PBE predicts that CoCu2 (P-3m1) has a volume of the unit cell of 34.68 Å³ and a number of formula units Z of 1.

vdW-DF-cx gives Zr$_2$WSi$_2$ (P4/mbm, tetragonal) a volume of the unit cell of 168.0 Å³ and a number of formula units Z of 2.

r2SCAN predicts that Ba$_2$MgZn$_5$ (P1, triclinic) has a volume of the unit cell of 200.6 Å³ and a number of formula units Z of 1.

r2SCAN gives SrEu$_3$O$_4$ (Pm$\bar{3}$m, cubic) a volume of the unit cell of 131.0 Å³, a number of formula units Z of 1 and a volume per atom of 16.38 Å³.

r2SCAN predicts that BaMn$_2$O$_3$ (Immm, orthorhombic) has a volume of the unit cell of 169.2 Å³, a number of formula units Z of 2 and a volume per atom of 14.10 Å³.

r2SCAN gives BaLaPd$_2$ (P2$_1$/m, monoclinic) a volume of the unit cell of 222.6 Å³, a number of atoms in the cell of 8 and a volume per atom of 27.82 Å³.

r2SCAN gives SrCu$_2$Ga (C2/m, monoclinic) a volume of the unit cell (8 atoms) of 165.9 Å³.

PBE gives rock-salt BaS (Fm$\bar{3}$m, cubic) a volume of the unit cell of 265.4 Å³, a number of atoms in the cell of 8 and a volume per atom of 33.17 Å³.

PBEsol gives SrCaN$_2$H (P$\bar{1}$, triclinic) a volume of the unit cell (Z = 2) of 157.3 Å³ and a volume per atom of 15.73 Å³.

HSE06 predicts that rhombohedral FeF$_3$ has a volume of the unit cell (hexagonal axes, Z = 6) of 334.6 Å³.

r2SCAN gives Mg$_3$AlB$_8$ (P6/mmm, hexagonal) a volume of the unit cell (12 atoms) of 110.8 Å³ and a volume per atom of 9.230 Å³.

r2SCAN predicts that Mg$_5$Ag$_{12}$Al$_2$ (C2/m, monoclinic) has a volume of the unit cell (38 atoms) of 681.0 Å³.

PBEsol gives LaAuZn$_2$ (R3m, rhombohedral) a volume of the unit cell (hexagonal axes) of 252.2 Å³ and a number of atoms in the cell of 12.

r2SCAN predicts that Sc$_2$Cr$_3$O$_6$(O$_2$)$_3$ (P1, triclinic) has a volume of the unit cell (34 atoms) of 351.2 Å³.

PET-MAD-S 1.6 (machine-learned potential) gives Li2BiNbO6 (R3) a volume of the unit cell (hexagonal axes, 30 atoms) of 329.5 Å³.

r2SCAN predicts that MoTcB4 (Pmmn) has a volume of the unit cell (12 atoms) of 110.9 Å³.

r2SCAN predicts that Ba$_3$Pd$_2$Ga$_3$ (Cmcm, orthorhombic) has a volume of the unit cell of 888.0 Å³ and a number of atoms in the cell of 32.

optB86b-vdW gives HfCoCuAl (Pmm2, orthorhombic) a volume of the unit cell of 57.61 Å³ and a number of atoms in the cell of 4.

PBEsol gives MnFeCoNi (P3m1) a volume of the unit cell (4 atoms) of 40.71 Å³.

r2SCAN predicts that CsCl-type RuSi (Pm-3m) has a volume of the unit cell (Z = 1) of 24.72 Å³ and a volume per atom of 12.36 Å³.

r2SCAN predicts that HP3-SiS$_2$ has a volume of the unit cell of 267.3 Å³ and a number of atoms in the cell of 12.

PET-OMat-S (machine-learned potential) predicts that Mg$_2$CdZnO$_4$ (R$\bar{3}$m, rhombohedral) has a volume of the unit cell (hexagonal axes) of 258.3 Å³ and a number of atoms in the cell of 24.

r²SCAN+rVV10 predicts that Cs2NaScI6 (Fm-3m) has a volume of the unit cell (40 atoms) of 1676 Å³.

PBEsol predicts that La3BiAl2O9 (P4/mmm) has a volume of the unit cell (Z = 1) of 192.6 Å³.